Calculated properties

Q: What does r2SCAN+rVV10 give for Br₂CeH (R3m)?
A: The principal component of the electric field gradient at the hydrogen site is -0.40 ×10²¹ V/m², the hydrogen electric field gradient (EFG) asymmetry parameter is 0.03, the H NQCC (absolute value) is 0.028 MHz and the highest pure quadrupole resonance frequency of hydrogen is 0.021 MHz.

Q: What does r2SCAN give for La₃PdRh₂Sn₃ (P-62m)?
A: The principal component of the electric field gradient at the palladium site is 0.53 ×10²¹ V/m², the palladium electric field gradient (EFG) asymmetry parameter is 0.00, the Pd NQCC (absolute value) is 8.44 MHz, the highest pure quadrupole resonance frequency of palladium is 2.53 MHz, the principal component of the electric field gradient at the tin site is 11.1 ×10²¹ V/m² and the tin electric field gradient (EFG) asymmetry parameter is 0.22.

Task: estimate the r2SCAN+U result for RaNiAtO6 (C2).
Answer: principal component of the electric field gradient at the astatine site 8.03 ×10²¹ V/m² and astatine electric field gradient (EFG) asymmetry parameter 0.66

Task: estimate the r2SCAN+rVV10 result for AgRuH2Cl8 (P-1).
Answer: principal component of the electric field gradient at the hydrogen site 1.90 ×10²¹ V/m², hydrogen electric field gradient (EFG) asymmetry parameter 0.05, H NQCC (absolute value) 0.131 MHz and highest pure quadrupole resonance frequency of hydrogen 0.100 MHz

Q: What does r2SCAN give for Cu₃La₂RhSb₄ (P-4m2)?
A: The principal component of the electric field gradient at the lanthanum site is -2.14 ×10²¹ V/m², the lanthanum electric field gradient (EFG) asymmetry parameter is 0.36, the La NQCC (absolute value) is 10.7 MHz, the highest pure quadrupole resonance frequency of lanthanum is 2.26 MHz, the principal component of the electric field gradient at the rhodium site is -0.31 ×10²¹ V/m² and the rhodium electric field gradient (EFG) asymmetry parameter is 0.00.

Q: What does r2SCAN+U give for CoCs₃F₉Zn₂ (R-3m)?
A: The principal component of the electric field gradient at the zinc site is 0.36 ×10²¹ V/m², the zinc electric field gradient (EFG) asymmetry parameter is 0.00, the Zn NQCC (absolute value) is 1.06 MHz, the highest pure quadrupole resonance frequency of zinc is 0.317 MHz, the principal component of the electric field gradient at the cobalt site is 10.1 ×10²¹ V/m² and the cobalt electric field gradient (EFG) asymmetry parameter is 0.00.

Task: estimate the r2SCAN result for CuLa₂Zn (P4/mmm).
Answer: principal component of the electric field gradient at the lanthanum site 1.20 ×10²¹ V/m², lanthanum electric field gradient (EFG) asymmetry parameter 0.00, La NQCC (absolute value) 5.97 MHz, highest pure quadrupole resonance frequency of lanthanum 1.28 MHz, principal component of the electric field gradient at the copper site -0.17 ×10²¹ V/m² and copper electric field gradient (EFG) asymmetry parameter 0.00

Q: What does r2SCAN give for Y2Pt6ZnB (R-3m)?
A: The principal component of the electric field gradient at the boron site is -0.34 ×10²¹ V/m², the boron electric field gradient (EFG) asymmetry parameter is 0.00, the B NQCC (absolute value) is 0.334 MHz and the highest pure quadrupole resonance frequency of boron is 0.167 MHz.

Q: What does r2SCAN give for As₂Fr₂O₈Th (I4₁/amd)?
A: The principal component of the electric field gradient at the arsenic site is -1.78 ×10²¹ V/m², the arsenic electric field gradient (EFG) asymmetry parameter is 0.69, the As NQCC (absolute value) is 13.4 MHz and the highest pure quadrupole resonance frequency of arsenic is 7.22 MHz.

Task: estimate the r2SCAN result for AlAuBaIn₂ (I4mm).
Answer: principal component of the electric field gradient at the barium site 7.10 ×10²¹ V/m², barium electric field gradient (EFG) asymmetry parameter 0.00, Ba NQCC (absolute value) 40.5 MHz, highest pure quadrupole resonance frequency of barium 20.3 MHz, principal component of the electric field gradient at the indium site -8.85 ×10²¹ V/m² and indium electric field gradient (EFG) asymmetry parameter 0.22

Q: What does r2SCAN+rVV10 give for BiSe₆Ti₂ (C2/m)?
A: The principal component of the electric field gradient at the titanium site is -1.57 ×10²¹ V/m², the titanium electric field gradient (EFG) asymmetry parameter is 0.29, the Ti NQCC (absolute value) is 9.38 MHz, the highest pure quadrupole resonance frequency of titanium is 1.99 MHz, the principal component of the electric field gradient at the bismuth site is 14.4 ×10²¹ V/m² and the bismuth electric field gradient (EFG) asymmetry parameter is 0.53.

Q: What does r2SCAN give for MoPd6Cu (P4/mmm)?
A: The principal component of the electric field gradient at the molybdenum site is -3.37 ×10²¹ V/m², the molybdenum electric field gradient (EFG) asymmetry parameter is 0.00, the Mo NQCC (absolute value) is 1.79 MHz, the highest pure quadrupole resonance frequency of molybdenum is 0.537 MHz, the principal component of the electric field gradient at the copper site is 0.95 ×10²¹ V/m² and the copper electric field gradient (EFG) asymmetry parameter is 0.00.

Q: What does r2SCAN give for Nb₂Rh₉V (P4/mmm)?
A: The principal component of the electric field gradient at the niobium site is -0.09 ×10²¹ V/m², the niobium electric field gradient (EFG) asymmetry parameter is 0.00, the Nb NQCC (absolute value) is 0.688 MHz, the highest pure quadrupole resonance frequency of niobium is 0.115 MHz, the principal component of the electric field gradient at the vanadium site is -0.11 ×10²¹ V/m² and the vanadium electric field gradient (EFG) asymmetry parameter is 0.00.

Task: estimate the r2SCAN+rVV10 result for ClNRb (P2₁/c).
Answer: principal component of the electric field gradient at the rubidium site 3.55 ×10²¹ V/m², rubidium electric field gradient (EFG) asymmetry parameter 0.04, Rb NQCC (absolute value) 11.5 MHz, highest pure quadrupole resonance frequency of rubidium 5.74 MHz, principal component of the electric field gradient at the nitrogen site -11.3 ×10²¹ V/m² and nitrogen electric field gradient (EFG) asymmetry parameter 0.03

Task: estimate the r2SCAN result for CrNbNi₆ (Pmm2).
Answer: principal component of the electric field gradient at the niobium site 2.07 ×10²¹ V/m², niobium electric field gradient (EFG) asymmetry parameter 0.94, Nb NQCC (absolute value) 16.0 MHz, highest pure quadrupole resonance frequency of niobium 2.47 MHz, principal component of the electric field gradient at the chromium site 1.43 ×10²¹ V/m² and chromium electric field gradient (EFG) asymmetry parameter 0.04

Task: estimate the r2SCAN result for Pt4Cu3 (R3).
Answer: principal component of the electric field gradient at the copper site 0.77 ×10²¹ V/m², copper electric field gradient (EFG) asymmetry parameter 0.34, Cu NQCC (absolute value) 4.11 MHz and highest pure quadrupole resonance frequency of copper 2.09 MHz

Q: What does r2SCAN give for Ag7Zn2Al2 (Imm2)?
A: The principal component of the electric field gradient at the aluminum site is 1.39 ×10²¹ V/m², the aluminum electric field gradient (EFG) asymmetry parameter is 0.16, the Al NQCC (absolute value) is 4.94 MHz and the highest pure quadrupole resonance frequency of aluminum is 1.48 MHz.

Task: estimate the r2SCAN result for CuSnTiZn (Pmmm).
Answer: principal component of the electric field gradient at the titanium site -1.09 ×10²¹ V/m², titanium electric field gradient (EFG) asymmetry parameter 0.41, Ti NQCC (absolute value) 6.51 MHz, highest pure quadrupole resonance frequency of titanium 1.37 MHz, principal component of the electric field gradient at the copper site 2.70 ×10²¹ V/m² and copper electric field gradient (EFG) asymmetry parameter 0.46

Q: What does r2SCAN give for Cu₄Ni₃Y₂ (Fmmm)?
A: The principal component of the electric field gradient at the yttrium site is 4.63 ×10²¹ V/m², the yttrium electric field gradient (EFG) asymmetry parameter is 0.20, the principal component of the electric field gradient at the copper site is -2.99 ×10²¹ V/m², the copper electric field gradient (EFG) asymmetry parameter is 0.04, the Cu NQCC (absolute value) is 15.9 MHz and the highest pure quadrupole resonance frequency of copper is 7.94 MHz.

Q: What does r2SCAN give for AlAu₃V (P-1)?
A: The principal component of the electric field gradient at the vanadium site is -1.07 ×10²¹ V/m², the V NQCC (absolute value) is 1.35 MHz, the highest pure quadrupole resonance frequency of vanadium is 0.288 MHz, the principal component of the electric field gradient at the aluminum site is 0.26 ×10²¹ V/m² and the aluminum electric field gradient (EFG) asymmetry parameter is 0.30.

Q: What does r2SCAN+rVV10 give for Ba₂CaLaS₄ (P2/m)?
A: The principal component of the electric field gradient at the calcium site is 0.56 ×10²¹ V/m², the calcium electric field gradient (EFG) asymmetry parameter is 0.53, the Ca NQCC (absolute value) is 0.551 MHz, the highest pure quadrupole resonance frequency of calcium is 0.115 MHz, the principal component of the electric field gradient at the lanthanum site is 3.75 ×10²¹ V/m² and the lanthanum electric field gradient (EFG) asymmetry parameter is 0.38.

Q: What does r2SCAN give for Co₂MnZn (P4/mmm)?
A: The principal component of the electric field gradient at the manganese site is -0.16 ×10²¹ V/m², the manganese electric field gradient (EFG) asymmetry parameter is 0.00, the Mn NQCC (absolute value) is 1.25 MHz, the highest pure quadrupole resonance frequency of manganese is 0.376 MHz, the principal component of the electric field gradient at the cobalt site is 2.57 ×10²¹ V/m² and the cobalt electric field gradient (EFG) asymmetry parameter is 0.00.

Task: estimate the r2SCAN result for C₃Ga₃Ta₂Y₄ (C2/c).
Answer: principal component of the electric field gradient at the tantalum site 10.7 ×10²¹ V/m², tantalum electric field gradient (EFG) asymmetry parameter 0.20, Ta NQCC (absolute value) 820 MHz and highest pure quadrupole resonance frequency of tantalum 175 MHz

Task: estimate the r2SCAN result for CNTiZr (R3m).
Answer: principal component of the electric field gradient at the zirconium site 0.02 ×10²¹ V/m², principal component of the electric field gradient at the titanium site 0.02 ×10²¹ V/m², principal component of the electric field gradient at the carbon site 0.07 ×10²¹ V/m², carbon electric field gradient (EFG) asymmetry parameter 0.00, principal component of the electric field gradient at the nitrogen site -0.30 ×10²¹ V/m² and nitrogen electric field gradient (EFG) asymmetry parameter 0.00

Task: estimate the r2SCAN+U result for AsClO₂V (P2₁/m).
Answer: principal component of the electric field gradient at the vanadium site -1.66 ×10²¹ V/m², vanadium electric field gradient (EFG) asymmetry parameter 0.95, V NQCC (absolute value) 2.08 MHz, highest pure quadrupole resonance frequency of vanadium 0.403 MHz, principal component of the electric field gradient at the arsenic site -24.4 ×10²¹ V/m² and arsenic electric field gradient (EFG) asymmetry parameter 0.41

Task: estimate the r2SCAN result for AlMg₃Y₄ (R-3m).
Answer: principal component of the electric field gradient at the aluminum site -0.13 ×10²¹ V/m², aluminum electric field gradient (EFG) asymmetry parameter 0.00, Al NQCC (absolute value) 0.464 MHz and highest pure quadrupole resonance frequency of aluminum 0.139 MHz

Task: estimate the r2SCAN result for AcBBaS₄ (P2₁/m).
Answer: principal component of the electric field gradient at the boron site 0.41 ×10²¹ V/m², boron electric field gradient (EFG) asymmetry parameter 0.89, B NQCC (absolute value) 0.406 MHz and highest pure quadrupole resonance frequency of boron 0.228 MHz

Q: What does r2SCAN give for GeLaRhSi₂ (I4mm)?
A: The principal component of the electric field gradient at the germanium site is -6.87 ×10²¹ V/m², the germanium electric field gradient (EFG) asymmetry parameter is 0.00, the Ge NQCC (absolute value) is 32.6 MHz, the highest pure quadrupole resonance frequency of germanium is 5.43 MHz, the principal component of the electric field gradient at the silicon site is 6.08 ×10²¹ V/m² and the silicon electric field gradient (EFG) asymmetry parameter is 0.17.

Task: estimate the r2SCAN result for CeO₂Sb₂UZn₂ (P4mm).
Answer: principal component of the electric field gradient at the zinc site -1.03 ×10²¹ V/m², zinc electric field gradient (EFG) asymmetry parameter 0.59, Zn NQCC (absolute value) 3.03 MHz and highest pure quadrupole resonance frequency of zinc 0.857 MHz

Task: estimate the r2SCAN+rVV10 result for BaSr2SbN (P4/mmm).
Answer: principal component of the electric field gradient at the barium site -30.0 ×10²¹ V/m², barium electric field gradient (EFG) asymmetry parameter 0.00, Ba NQCC (absolute value) 171 MHz, highest pure quadrupole resonance frequency of barium 85.5 MHz, principal component of the electric field gradient at the strontium site -20.7 ×10²¹ V/m² and strontium electric field gradient (EFG) asymmetry parameter 0.01

Q: What does r2SCAN+rVV10 give for RbBiZnTe3 (P21/m)?
A: The principal component of the electric field gradient at the rubidium site is -0.99 ×10²¹ V/m², the rubidium electric field gradient (EFG) asymmetry parameter is 0.43, the Rb NQCC (absolute value) is 3.19 MHz, the highest pure quadrupole resonance frequency of rubidium is 1.64 MHz, the principal component of the electric field gradient at the bismuth site is -6.30 ×10²¹ V/m² and the bismuth electric field gradient (EFG) asymmetry parameter is 0.51.

Task: estimate the r2SCAN result for Au₄Cu₃Zn₂ (C2/m).
Answer: principal component of the electric field gradient at the zinc site 2.10 ×10²¹ V/m², zinc electric field gradient (EFG) asymmetry parameter 0.20, Zn NQCC (absolute value) 6.19 MHz and highest pure quadrupole resonance frequency of zinc 1.84 MHz